First-principles data

| crystal | symmetry | functional | remark | result | measured |
|---|---|---|---|---|---|
| CrMgSi4O10 | P4/ncc | r²SCAN+U | - | density 3.00 g/cc | - |
| Mg3Si2O5(OH)4 | P31m | r²SCAN+rVV10 | - | density 2.62 g/cc; energy above the lowest-energy combination of other phases -6 meV/atom; cohesive energy 5.24 eV/atom | density 2.55 g/cm³ (lizardite) |
| BiSbSTeSe | Cm | r²SCAN+D3(BJ) | - | density 6.530 g/cc; mean distance to the closest neighbouring atom 2.791 Å; a-axis lattice constant 19.68 Å; lattice parameter b 4.142 Å; length of lattice vector c 7.160 Å; lattice angle β of the conventional cell 97.16 ° | - |
| ReUO6 | P4/mmm | r²SCAN+rVV10 | - | density 6.97 g/cc; energy above the lowest-energy combination of other phases 203 meV/atom; cohesive energy 6.19 eV/atom; DOS at EF 0.31 per eV per atom | - |
| GaSi3 | I-42d | DFT-r2SCAN | - | density 3.04 g/cc; energy above the lowest-energy combination of other phases 176 meV/atom; cohesive energy 4.03 eV/atom; DOS at EF 0.52 per eV per atom | - |
| Ga2SbP | I-42d | DFT-r2SCAN | - | density 5.03 g/cc; energy above the lowest-energy combination of other phases 37 meV/atom; cohesive energy 3.25 eV/atom | - |
| CSb3 | P-3m1 | r²SCAN+rVV10 | - | density 5.90 g/cc; energy above the lowest-energy combination of other phases 26 meV/atom; cohesive energy 4.00 eV/atom; DOS at EF 0.08 per eV per atom | - |
| amorphous Ti23.9La11.3O64.8 | - | r²SCAN+rVV10 | a learned potential made the glass | density 4.928 g/cc; Young's modulus (Y) 107.873 GPa; avg. CN of cations 6.481; average bond length 2.187 Å; ΔE_form -3.514 eV/atom | - |
| amorphous Ta14.9Hf8.1Al4.7Nb3.4O68.9 | - | r²SCAN+rVV10 | a learned potential made the glass | density 7.04 g/cc | - |
| C6H3F3 | C2/c | r²SCAN+rVV10 | - | density 1.74 g/cc | - |
| phosphorus(III) oxide (P2O3) | R3m | HSE06+D3 | - | density 2.129 g/cc; mean distance to the closest neighbouring atom 1.631 Å; a-axis lattice constant 4.897 Å; mean distance d_avg of the 3 nearest atoms from the P site 1.631 Å | P2O3 (P21/m): density 2.135 g/cm³ (294 K, dilatometry) |
| Zr6CN2 | P4_2/mnm | DFT-r2SCAN | - | density 6.58 g/cc; energy above the lowest-energy combination of other phases 19 meV/atom; cohesive energy 6.86 eV/atom; DOS at EF 0.48 per eV per atom | - |
| AgPdHf4 | P4/mmm | DFT-r2SCAN | - | density 13.00 g/cc; energy above the lowest-energy combination of other phases 2 meV/atom; cohesive energy 5.76 eV/atom; DOS at EF 0.59 per eV per atom | - |
| amorphous In31.2Sn7.3O61.5 | - | r²SCAN+rVV10 | a learned potential made the glass | density 6.818 g/cc; Young's modulus (Y) 106.896 GPa; avg. CN of cations 5.662; average bond length 2.141 Å; ΔE_form -1.779 eV/atom | - |
| PtFe2 | Cmmm | DFT-r2SCAN | - | density 12.63 g/cc; energy above the lowest-energy combination of other phases 33 meV/atom; cohesive energy 5.22 eV/atom; DOS at EF 0.59 per eV per atom | - |
| HfNiBeS4 | R-3m | r²SCAN+rVV10 | - | density 4.78 g/cc; energy above the lowest-energy combination of other phases 80 meV/atom; cohesive energy 5.16 eV/atom; DOS at EF 0.22 per eV per atom | - |